Q: What does Stillinger-Weber (force field) give for HgZn2STe2 [I-4m2]?
A: The atomic volume is 27 A^3/atom.

Q: What does r2SCAN+DMFT at 600 K with a fixed double counting, paramagnetic give for ReCoB [Pnma] (double counting: fixed, bands: r2scan, kelvin: 600)?
A: The PM-state E_gap (DMFT) is 0.0 eV, the m*/m_band (DMFT) is 1.16, the electronic specific heat coefficient γ per formula unit from dynamical mean-field theory is 4.7 mJ/(mol K²), the DMFT long-time local moment along one axis in the paramagnetic state, maximum over sites is 0.09 μB and the largest instantaneous local magnetic moment along one axis from DMFT is 1.39 μB.

Q: What does r2SCAN meta-GGA give for GdScO3 [R-3]?
A: The calculated direct-gap volume deformation potential a_V is -2.40 eV, the volume scaling exponent of the magnetic moment is 0.02 and the bulk modulus is 156 GPa.

Task: estimate the HSE06 hybrid DFT result for NpO2Cl2 [Pnma].
Answer: largest magnitude of the magnetisation integrated over one Np-centred atomic sphere 0.79 μB

Q: What does r2SCAN+rVV10 give for Ba6Zn6ZrS14 [I4/mcm]?
A: The enthalpy of formation is -1.8 eV per atom.

Q: What does r2SCAN meta-GGA give for arsenic interstitial migration in bixbyite Y2O3 [Ia-3] (q = +3)?
A: The E_m (3D) is 2.00 eV.

Q: What does r2SCAN meta-GGA give for Hf on Al's site next to Li on Al's site in wurtzite AlN [P63mc]?
A: The transition level ε(+/0) measured from the VBM is 0.22 eV and the transition level ε(0/-) measured from the VBM is 0.79 eV.

Task: estimate the MEAM (force field) result for MnFe6 [C2/m] (remark: not the ground state; without LO-TO splitting).
Answer: top zone-centre optical mode 237 cm-1

Q: What does r2SCAN+rVV10 shifted to the HSE06 gap give for Na2PuSnCl8 [P2/m]?
A: The refractive index n along [010] at λ = 589 nm is 1.88, the refractive index at 589 nm at 28° to the c axis is 1.96 and the refractive index for 589 nm light polarised at an angle of 30° to the a-axis is 2.01.

Task: estimate the SevenNet-l3i5 (machine-learned potential) result for Be2Ge2P3Sb [C2].
Answer: atomic volume 19 A^3/atom

Task: estimate the HSE06+D3(BJ) result for a substitutional phosphorus impurity at the selenium site (site 1 of 4) in 6R-TaSe2 (1-in-16 replacement).
Answer: substitution energy 0.9 eV

Task: estimate the r2SCAN+rVV10 result for BaMg2Bi2 [P-3m1] (at 600 K).
Answer: frequency at 50% cumulative lattice thermal conductivity for 100 nm grains 51 cm-1 and frequency at 90% cumulative lattice thermal conductivity for 100 nm grains 75 cm-1

Q: What does r2SCAN meta-GGA give for ZrPTe [Immm]?
A: The intensity reflection coefficient at 450 nm is 41 %, the intensity reflection coefficient at 550 nm is 39 %, the intensity reflection coefficient at 633 nm is 42 % and the intensity reflection coefficient at 650 nm is 42 %.

Q: What does EV93 give for ordered RuSi0.5Ge0.5 [Fm-3m] (1/1 SL)?
A: The DOS within ~0.4 eV of E_F is 0.179 states/eV per atom.

Q: What does r2SCAN meta-GGA give for ZnGa5HfN7 [C222]?
A: The density is 6.87 g/cm^3, the energy above the convex hull of competing phases is 58 meV per atom and the E_coh is 4.71 eV per atom.

Q: What does r2SCAN meta-GGA give for CsZn2(BO3)Cl2 [R32]?
A: The nearest-neighbour B–O distance is 1.38 angstrom, the nearest-neighbour Zn–O distance is 1.95 angstrom, the nearest-neighbour Zn–Cl distance is 2.26 angstrom and the nearest-neighbour Cs–Cl distance is 3.44 angstrom.